Co4AgIr (space group P4/mmm, tetragonal) / PBEsol+DMFT / Sommerfeld coefficient γ 101.58 mJ/(mol K²)
Y4Ir3Ge (space group Pmm2, orthorhombic) / r2SCAN, quasi-harmonic to first order, at constant pressure, with the electrons' part, if any / r2SCAN-calculated heat capacity Cp at room temperature 200.0 J/(mol K)
Ru6ZnGaSn4 (space group P6/mmm, hexagonal) / PBEsol+DMFT / Sommerfeld coefficient γ 77.30 mJ/(mol K²)
RuCo2Si3 (space group P4/mmm) / DFT (PBEsol) / lowest zone-center optical phonon frequency (negative if imaginary) 118.4 1/cm / linear CTE α_avg (300 K) 12.19 ppm/K / α⊥c(300 K) 18.51 ppm/K / c-axis coefficient of thermal expansion (CTE) at room temperature -0.451 ppm/K / overall Grueneisen parameter (T = 300 K) 2.724 / CP(T = 300 K) 139.38 J/(mol K)